r2SCAN+rVV10 gives La4SnBiN (Cmcm) a N 2p projected DOS at the Fermi level (states/eV per N atom) of 0.073.

r²SCAN gives PdPtAl (P63/mmc) a Pd 4d projected DOS at the Fermi level (states/eV per Pd atom) of 0.15, a Pt 5d projected DOS at the Fermi level (states/eV per Pt atom) of 0.18 and an Al 3p projected DOS at the Fermi level (states/eV per Al atom) of 0.19.

r²SCAN gives Au1 Si2 Y1 (Cmcm, no. 63) an Y 4d projected DOS at the Fermi level (states/eV per Y atom) of 0.36, an Au 5d projected DOS at the Fermi level (states/eV per Au atom) of 0.067 and a Si 3p projected DOS at the Fermi level (states/eV per Si atom) of 0.20.

r2SCAN+rVV10 gives Ba3Pt2Bi3 (Cmcm) a Ba 5d projected DOS at the Fermi level (states/eV per Ba atom) of 0.26, a Pt 5d projected DOS at the Fermi level (states/eV per Pt atom) of 0.32, a Bi 6s projected DOS at the Fermi level (states/eV per Bi atom) of 0.026 and a Bi 6p projected DOS at the Fermi level (states/eV per Bi atom) of 0.41.

r²SCAN predicts that Ag3 As4 Mg1 Sr2 (P-4m2, no. 115) has a Sr 4d projected DOS at the Fermi level (states/eV per Sr atom) of 0.074, an Ag 4d projected DOS at the Fermi level (states/eV per Ag atom) of 0.048, an As 4s projected DOS at the Fermi level (states/eV per As atom) of 0.018 and an As 4p projected DOS at the Fermi level (states/eV per As atom) of 0.22.

r2SCAN+rVV10 gives Ce1 S6 Tl2 U2 (C2/m, no. 12) a Tl 6s projected DOS at the Fermi level (states/eV per Tl atom) of 0.002, a Tl 6p projected DOS at the Fermi level (states/eV per Tl atom) of 0.023, a Ce 5d projected DOS at the Fermi level (states/eV per Ce atom) of 0.15, a Ce 4f projected DOS at the Fermi level (states/eV per Ce atom) of 0.23, a U 6d projected DOS at the Fermi level (states/eV per U atom) of 0.066 and a U 5f projected DOS at the Fermi level (states/eV per U atom) of 1.14.

r²SCAN predicts that Ag3 Ca3 In1 (C2/m, no. 12) has a Ca 3d projected DOS at the Fermi level (states/eV per Ca atom) of 0.49, an Ag 4d projected DOS at the Fermi level (states/eV per Ag atom) of 0.039, an In 5s projected DOS at the Fermi level (states/eV per In atom) of 0.062 and an In 5p projected DOS at the Fermi level (states/eV per In atom) of 0.96.

r²SCAN predicts that Ag5 Sc6 Zn1 (Cmmm, no. 65) has a Sc 3d projected DOS at the Fermi level (states/eV per Sc atom) of 0.90, an Ag 4d projected DOS at the Fermi level (states/eV per Ag atom) of 0.063 and a Zn 3d projected DOS at the Fermi level (states/eV per Zn atom) of 0.013.

r²SCAN predicts that Sc6Co5Pd (Cmmm) has a Sc 3d projected DOS at the Fermi level (states/eV per Sc atom) of 0.32, a Co 3d projected DOS at the Fermi level (states/eV per Co atom) of 0.14 and a Pd 4d projected DOS at the Fermi level (states/eV per Pd atom) of 0.059.

r²SCAN predicts that Al2 Ga2 Rh3 (R-3m, no. 166) has a Rh 4d projected DOS at the Fermi level (states/eV per Rh atom) of 0.59, a Ga 4s projected DOS at the Fermi level (states/eV per Ga atom) of 0.034, a Ga 4p projected DOS at the Fermi level (states/eV per Ga atom) of 0.37 and an Al 3p projected DOS at the Fermi level (states/eV per Al atom) of 0.26.

r²SCAN gives Co1 Mn4 V5 (P4/mmm, no. 123) a V 3d projected DOS at the Fermi level (states/eV per V atom) of 0.52, a Mn 3d projected DOS at the Fermi level (states/eV per Mn atom) of 0.32 and a Co 3d projected DOS at the Fermi level (states/eV per Co atom) of 0.19.

r²SCAN gives Rh5Zn3 (Cmmm) a Rh 4d projected DOS at the Fermi level (states/eV per Rh atom) of 1.22 and a Zn 3d projected DOS at the Fermi level (states/eV per Zn atom) of 0.019.